Computed values

| crystal | space group | system | method | remark | result |
|---|---|---|---|---|---|
| LaBiAl2O6 | Imm2 | - | r²SCAN | - | lowest optical phonon at the zone centre (negative if imaginary) 48.40 cm⁻¹; long-wavelength refractive index (mean over directions) 2.227 |
| Pb$_3$O$_2$Br$_2$ | Pnma | - | r2SCAN+rVV10 | - | bulk over shear modulus 2.02; longitudinal sound speed 2.46 km/s; transverse sound speed 1.34 km/s; mean sound speed 1.50 km/s; Debye temperature 152 K; minimum lattice thermal conductivity 0.33 W/(m K) |
| calcium lead bismuth telluride (Ca$_3$Pb$_3$Bi$_6$Te$_{16}$) | R$\bar{3}$m | (0001) surface | r²SCAN | - | surface energy 0.07 J/m2 |
| YSrON | Pbcm | - | r²SCAN | - | field gradient Vzz (Sr) 3.67 ×10²¹ V/m²; field gradient's asymmetry (Sr) 0.82; quadrupole coupling size (Sr) 27.1 MHz; highest NQR line (Sr) 4.26 MHz; field gradient Vzz (Y) 3.11 ×10²¹ V/m²; field gradient's asymmetry (Y) 0.88 |
| C (carbon) | Fd$\bar{3}$m | aluminum at a substitutional site next to tin at a substitutional site | HSE | - | binding energy (positive if they attract) (Al_C(+1) + Sn_C(0) → Al_C–Sn_C(+1)) 3.96 eV; binding energy (positive if they attract) (Al_C(0) + Sn_C(0) → Al_C–Sn_C(0)) 0.75 eV; binding energy (positive if they attract) (Al_C(-1) + Sn_C(0) → Al_C–Sn_C(-1)) -1.91 eV |
| Cu$_2$ZnSnS$_4$(100) (I$\bar{4}$) on top of SrTiO$_3$(100) (Pm$\bar{3}$m) | - | - | r2SCAN+rVV10 | - | work of separation 0.46 J/m²; shortest distance across 1.67 Å; interface dipole 0.94 eV |
| La$_6$GeAs$_2$Te$_3$ | C2/m | - | r2SCAN+rVV10 | - | states at the Fermi level per eV per atom of its element (Te 5s) 0.002; states at the Fermi level per eV per atom of its element (Te 5p) 0.066 |
| alpha-calcium silicon nitride | - | - | AM05 | - | formation energy -1.26 eV/atom |
| α-sodium metaaluminate | - | - | r²SCAN | - | electrons per atom (filled shells, Al 3p) 0.7; band centre from the valence band top (filled shells, Al 3p) -3.11 eV; electrons per atom (filled shells, O 2p) 5.2; band centre from the valence band top (filled shells, O 2p) -1.92 eV |
| strontium scandium zirconium arsenide (Sr$_2$ScZrAs$_4$) | P2/m | - | r2SCAN+rVV10 | - | unscreened plasma energy of free electrons 2.90 eV; least unscreened plasma energy over polarisations 2.23 eV; lowest plasmon 15.43 eV; sunlight absorbed by an opaque piece 61 %; daylight through a 10 nm film 43 %; width of hyperbolic range 0.00 eV |
| calcite-type gallium orthoborate | R$\bar{3}$c | - | r²SCAN | - | highest mode slope 4.3 cm-1/GPa; highest mode Gruneisen parameter 0.71; least Gruneisen parameter of modes from 50 cm-1 -0.08; bulk modulus 209 GPa |
| RhCu2Zn4 | Cmmm | - | r²SCAN | metallic, and in good metals electrons carry most of the heat | bulk over shear modulus 2.96; longitudinal sound speed 4.70 km/s; transverse sound speed 2.27 km/s; mean sound speed 2.55 km/s; Debye temperature 315 K; minimum lattice thermal conductivity 0.89 W/(m K) |
| Y$_2$GeNbN$_5$ | Cmc2$_1$ | - | r²SCAN | - | electrons per atom (filled shells, Nb 4d) 2.9; band centre from the valence band top (filled shells, Nb 4d) -3.62 eV; electrons per atom (filled shells, N 2p) 4.2; band centre from the valence band top (filled shells, N 2p) -2.67 eV |
| ZrGa2In | P4/mmm | - | DFT-LDA | - | density of states within about 0.2 eV of the Fermi level 0.460 states/eV per atom |
| CrMgSF$_5$ | P1 | - | r2SCAN+U | - | magnetic moment 0.00 μB/atom |
| Ca3AgGa3Sn2 | P-62m | - | r²SCAN | - | plasma frequency 3.40 eV; rms Fermi velocity 7.05 ×10⁵ m/s; resistivity times mean free path 31.4 ×10⁻¹⁶ Ω m²; lowest plasma frequency 3.22 eV; highest plasma frequency 3.73 eV; resistivity times mean free path along best axis 23.7 ×10⁻¹⁶ Ω m² |
| MgBa$_2$B$_6$O$_{12}$ | R$\bar{3}$ | lithium substitutional on magnesium | HSE | further charges may be stable | transition level above valence band (0/-1) 0.77 eV; transition level below conduction band (0/-1) 6.42 eV |
| CoRhAs | P4/nmm | - | r²SCAN | - | formation energy -0.26 eV/atom |
| MoBr$_3$ (molybdenum(III) bromide) | P6$_3$/mcm | - | r2SCAN+U+rVV10 | - | gap slope with pressure -108 meV/GPa; theoretical gap slope with log volume 1.41 eV; theoretical least direct gap slope with log volume 1.33 eV; log moment slope with log volume 0.10; hydrostatic bulk modulus 13.1 GPa |
| copper ruthenium oxide (Cu$_3$RuO$_6$) | R$\bar{3}$ | - | HSE | - | theoretical gap of one spin 2.55 eV |
| MnHfO3 | Pba2 | - | r2SCAN+U | - | magnetic moment 0.00 μB/atom |
| Rb3Ag3MgBr8 | R-3m | - | r2SCAN+rVV10 | - | electron density of states mass 0.33 m_e; effective density of conduction states at 300 K 4.7e+18 per cm³; distance to the next conduction band 1.42 eV; hole mass 2.7 m_e; hole density of states mass 7.5 m_e; effective density of valence states at 300 K 5.1e+20 per cm³ |
| a-Ga$_5$Si$_{14}$Te$_{72.1}$Se$_{8.9}$ (at.%) | - | - | HSE | a learned potential made the glass | theoretical gap without tail states 1.451 eV |
| Ce$_2$Cs$_2$Se$_6$U | C2/m, No. 12 | - | r2SCAN+rVV10 | - | electron density of states mass 13 m_e; effective density of conduction states at 300 K 1.2e+21 per cm³; distance to the next conduction band of its spin 0.11 eV; hole density of states mass 24 m_e; effective density of valence states at 300 K 3e+21 per cm³; distance to the next valence band of its spin 0.02 eV |
| strontium calcium gallium nitride (Sr$_2$CaGaN$_3$) | P4/mmm | shear strain of +3.6% between the [110] and [001] directions | PET-OMat-S (machine-learned potential) | - | energy relative to the unstrained cell 2.660 meV/atom; shear stress 1.246 GPa |
| RhCoPtAl | Pmmm | spins up-up-down | DFT-LDA | - | magnetic moment 0.15 μB/atom |
| intermetallic Zr$_2$AuGa | P4/mmm | - | r²SCAN | - | resistivity times mean free path along worst axis 17.2 ×10⁻¹⁶ Ω m²; spin polarisation of current -10 % |
| K$_3$SiH$_7$ | C2/m | - | r²SCAN | - | electron density of states mass 0.71 m_e; effective density of conduction states at 300 K 1.5e+19 per cm³; distance to the next conduction band 1.08 eV; hole mass 1.1 m_e; hole density of states mass 1.1 m_e; effective density of valence states at 300 K 2.9e+19 per cm³ |
| C12H12O4 | P-1 | - | r2SCAN+rVV10 | - | formation energy -0.27 eV/atom |
| CaLuS2 | P4/mmm | - | PET-MAD-S 1.6 (machine-learned potential) | - | elastic constant C44 31.64 GPa; Poisson's ratio (Hill average) 0.266; longitudinal speed of sound in a polycrystal 5.077 km/s; transverse speed of sound in a polycrystal 2.867 km/s; elastic Debye temperature 344.3 K |
| calcium iridium boride (CaIr$_{12}$B$_6$) | R$\bar{3}$m | - | r²SCAN | - | formation energy -0.26 eV/atom |
| barium rhodium selenide (Ba$_3$RhSe$_5$) | P2$_1$/c | - | r²SCAN | - | volume 31.3 Å³/atom |